When tetragonal aluminum orthoniobate (I4<sub>1</sub>md, No. 109) is calculated with SCAN (remark: doubtful: it includes the strain energy of another functional's geometry), the energy relative to the C2/m structure is 58.32 meV/atom.